formula; symmetry; method; result
cesium actinium molybdenum oxide CsAcMo2O8; P-3m1; r2SCAN; "isochoric heat capacity (50 K) 94 J/(mol K); isochoric heat capacity (100 K) 148 J/(mol K); isochoric heat capacity (200 K) 204 J/(mol K); isochoric heat capacity (298 K) 234 J/(mol K); isochoric heat capacity (600 K) 275 J/(mol K); isochoric heat capacity (1000 K) 289 J/(mol K)"
yttrium cobalt rhodium carbide Y2CoRhC; P4/mmm; r2SCAN; "energy above hull 97 meV/atom; cohesive energy 5.68 eV/atom; states at Fermi level 0.39 per eV per atom; unenhanced Sommerfeld coefficient 4.60 mJ/(mol K²); density 6.71 g/cm³"